ordered In$_{0.25}$Al$_{0.75}$Sb (space group No. 31), H at an interstitial site
functional: r²SCAN, against HSE06's band edges
donor transition level below the conduction band minimum: 0.91 eV
acceptor ionization energy: 0.46 eV
energy separation between the deepest defect level and the nearest band edge: 0.46 eV
formation energy of interstitial H⁺ with the Fermi level at the valence band maximum: 1.46 eV

amorphous Ti84Si9Nb7 oxide
functional: r²SCAN+rVV10
remark: a learned potential made the glass
amorphous limit of thermal conductivity (Cahill–Pohl) at 300 K: 1.2 W m⁻¹ K⁻¹
high-temperature limit of the Cahill-Pohl minimum thermal conductivity: 1.5 W m⁻¹ K⁻¹
compressional wave velocity: 6.52 km/s
v$_T$: 3.51 km/s

rhombohedral yttrium oxide fluoride (space group No. 166), Fe at an interstitial site
functional: r²SCAN with HSE06 band edges
remark: further charges may be stable
free-to-bound emission linewidth at 300 K (electron capture in charge state +2): 0.62 eV

Na2Pb3PaSe6 (space group C2/m)
functional: r²SCAN+rVV10
nearest-neighbour bond length d(Pa–Se): 2.86 angstrom
nearest-neighbour bond length d(Na–Se): 3.00 angstrom
nearest-neighbour bond length d(Pb–Se): 3.00 angstrom

VSn2S5Se (space group P3m1)
functional: HISS
highest spin magnetic moment among all atomic sites: 1.878 μ_B

ordered In$_{0.5}$Ga$_{0.5}$As (space group No. 122), neutral vacancy on the Ga sublattice, Ga-rich regime
functional: r²SCAN+rVV10
unrelaxed formation energy E$_f$: 4.09 eV

HfCu4Ag (space group F-43m)
functional: r2SCAN
mean Hf Bader volume: 13.7 Å³
mean Cu Bader volume: 12.7 Å³
mean Ag Bader volume: 17.6 Å³

La$_4$AuSe$_2$S (space group No. 10)
functional: r²SCAN+rVV10
real relative permittivity (n² − k²) at 633 nm: -2.8
dielectric loss factor ε″ at 633 nm wavelength: 4.8

InGaN$_2$(110) [wurtzite (10-10)]/TaVO$_5$(100)
functional: r²SCAN+rVV10 with HSE06 band edges
valence band step from TaVO$_5$ to InGaN$_2$: 2.66 eV
conduction band step from TaVO$_5$ to InGaN$_2$: 0.76 eV

C$_{11}$H$_{16}$O$_3$ (space group No. 20)
functional: r²SCAN+rVV10
elastic modulus c$_{44}$: 8.1 GPa
elastic modulus c$_{55}$: 6.6 GPa
elastic modulus c$_{66}$: 10.1 GPa

KIrP (space group No. 129)
functional: r²SCAN+rVV10
imaginary part of the interband dielectric function at 0.5 eV: 3.1
imaginary part of the interband dielectric function at 0.75 eV: 10
imaginary part of the interband dielectric function at 1 eV: 13
imaginary part of the interband dielectric function at 1.25 eV: 8.1
imaginary part of the interband dielectric function at 1.5 eV: 8.0
imaginary part of the interband dielectric function at 2 eV: 4.2

ordered Mg$_{0.75}$Zn$_{0.25}$Zr$_3$ (space group No. 123)
functional: r2SCAN
imaginary part of the interband dielectric function at 3 eV: 18
imaginary part of the interband dielectric function at 5 eV: 5.6

HfV$_5$Ga$_6$ (space group No. 65)
functional: r2SCAN
Hf 5d orbital occupancy per atom: 3.3
occupied Hf 5d band center relative to the Fermi level: -2.63 eV
V 3d orbital occupancy per atom: 3.9
occupied V 3d band center relative to the Fermi level: -1.92 eV
Ga 4s orbital occupancy per atom: 1.1
occupied Ga 4s band center relative to the Fermi level: -7.45 eV

Ca8CuZn2 (space group C2/m)
functional: r2SCAN
elastic shear modulus: 11.5 GPa
E: 29.8 GPa
Poisson's ratio σ: 0.29
D$_{calc}$: 2.47 g/cm^3
inverse volume compressibility: 23.9 GPa
universal anisotropy index (5G_V/G$_R$ + K$_V$/K$_R$ − 6): 0.57

Nb10Ga6N (space group P-31m)
functional: r2SCAN
plasma frequency: 2.87 eV
Fermi velocity v$_F$ (rms): 3.78 ×10⁵ m/s
product of resistivity and mean free path: 24.5 ×10⁻¹⁶ Ω m²
lowest Drude plasma frequency: 1.92 eV
largest principal value of ω$_p$: 4.17 eV
ρλ along the most favorable axis: 12.4 ×10⁻¹⁶ Ω m²

Cu$_2$PtI$_5$ (space group No. 87)
functional: r2SCAN
average volume per atom: 29 Å3/atom

Li$_2$CdSiS$_4$ (space group No. 31), Li-on-Cd antisite defect
functional: r²SCAN with HSE06 band edges
number of unpaired electrons (q = +1): 0.00
number of unpaired electrons (q = 0): 1
number of unpaired electrons (q = -1): 0.00

MnCu$_4$ZnIn$_2$ (space group No. 123)
functional: EV93
net magnetization: 0.4 μ_B/atom

CsBaHgF6 (space group Imma)
functional: r2SCAN
EFG V$_{zz}$ (Cs): 5.41 ×10²¹ V/m²
Cs quadrupolar asymmetry parameter η$_Q$: 0.99
Cs quadrupolar coupling constant C$_Q$ (absolute value): 0.449 MHz
highest-frequency Cs NQR line: 0.086 MHz
EFG V$_{zz}$ (Ba): -13.4 ×10²¹ V/m²
Ba quadrupolar asymmetry parameter η$_Q$: 0.41

Ca2ZrNbN4 (space group P2/m)
functional: r2SCAN
imaginary part of the interband dielectric function at 0.5 eV: 1.9
imaginary part of the interband dielectric function at 0.75 eV: 1.1
imaginary part of the interband dielectric function at 1 eV: 2.3
imaginary part of the interband dielectric function at 1.25 eV: 1.2
imaginary part of the interband dielectric function at 1.5 eV: 0.48
imaginary part of the interband dielectric function at 2 eV: 0.52

gamma-InSe (space group R3m)
functional: r²SCAN+rVV10 with HSE06 band edges
p-type Fermi-level pinning energy relative to the valence band maximum: -0.37 eV
n-type Fermi-level limit below the conduction band edge: -0.70 eV

R-3m BaGeF6(10-10) on R-3m BaSiF6(10-10), fit 2
functional: r²SCAN+rVV10
interfacial work of separation: 1.02 J m⁻²
shortest interatomic distance across the interface: 2.71 angstrom
interfacial dipole: 0.166 eV

Li$_4$Ni$_3$SnO$_8$ (space group No. 12)
functional: r²SCAN+U
effective density of states for holes at T = 300 K: 4.2e+19 cm^-3
ΔE to next VB (same spin): 0.00 eV
energy separation between the spin-up and spin-down valence-band maxima: 0.88 eV

Ni2InSbO6 (space group R3)
functional: r²SCAN+rVV10
D$_{calc}$: 6.83 g/cm^3
formation energy with respect to competing phases: 6 meV/atom
cohesive energy: 4.79 eV atom⁻¹